First-principles data

a-Hf0.5Zr0.29Y0.21O1.9 | r²SCAN+rVV10 (remark: a learned potential made the glass) | dens. 7.38 g/cc
orthorhombic ZnCuLa3 (#63) | r²SCAN | mass per unit volume 6.49 g/cc
tetragonal InAu4Mn (#123) | r²SCAN | mass per unit volume 14.7 g/cc
DyCuSn (P63mc) | r²SCAN | mass per unit volume 8.96 g/cc | E_hull (compound itself excluded from the hull) -84 meV atom⁻¹ | Fermi-level density of states 0.12 per eV per atom
Fe5Co4Al (R-3m) | r²SCAN | mass per unit volume 7.91 g/cc | E_hull (compound itself excluded from the hull) 9 meV atom⁻¹ | atomization energy per atom 4.82 eV atom⁻¹ | Fermi-level density of states 0.41 per eV per atom
tetragonal InTi2ScC (#123) | r²SCAN | mass per unit volume 5.46 g/cc
orthorhombic VI2 (#58) | r²SCAN+U+rVV10 | mass per unit volume 5.34 g/cc | E_hull (compound itself excluded from the hull) 84 meV atom⁻¹; vs expt.: VI2 (hexagonal, P-3m1): density 5000 kg/m³
monoclinic Sc4Te5 (#12) | r²SCAN | mass per unit volume 5.40 g/cc | E_hull (compound itself excluded from the hull) 42 meV atom⁻¹ | atomization energy per atom 4.45 eV atom⁻¹ | Fermi-level density of states 0.53 per eV per atom
triclinic In9B (#2) | r²SCAN | mass per unit volume 6.96 g/cc | atomization energy per atom 2.74 eV atom⁻¹ | Fermi-level density of states 0.40 per eV per atom
amorphous Ti51Bi40Nb9 oxide | r²SCAN+rVV10 (remark: a learned potential made the glass) | dens. 6.36 g/cc
a-Si0.55Sr0.24Na0.21O1.45 | r²SCAN+rVV10 (remark: a learned potential made the glass) | mass density ρ_m 3.023 g/cc | Young modulus 59.357 GPa | mean cationic coordination number ⟨CN⟩ 4.913 | average bond length 2.117 Å | formation energy per atom -2.986 eV atom⁻¹
a-Sb0.34Se0.66 | r²SCAN+rVV10 (remark: a learned potential made the glass) | mass density ρ_m 5.155 g/cc | formation energy per atom -0.138 eV atom⁻¹
tetragonal Pt2SrAs2 (#139) | r²SCAN | mass per unit volume 10.13 g/cc | E_hull (compound itself excluded from the hull) 178 meV atom⁻¹ | atomization energy per atom 4.52 eV atom⁻¹ | Fermi-level density of states 0.39 per eV per atom
VPt2Ga (Fm-3m) | PBEsol | mass per unit volume 14.52 g/cc | average distance from each atom to its closest neighbor 2.667 Å | lattice parameter a 6.159 Å | average distance from the Pt site to its 8 nearest neighbors 2.667 Å
NbCo2Zn (Fm-3m), -1.2% biaxial strain in the (001) plane | r²SCAN | mass per unit volume 9.079 g/cc | average distance from each atom to its closest neighbor 2.541 Å | minimum distance from Zn to its nearest neighbors 2.541 Å | distance from Zn to its farthest first-shell neighbor 2.541 Å | out-of-plane strain ε_⊥ for the (001) orientation 1.547 %
tetragonal VPtO4 (#109) | r²SCAN+U | mass per unit volume 8.29 g/cc | E_hull (compound itself excluded from the hull) -4 meV atom⁻¹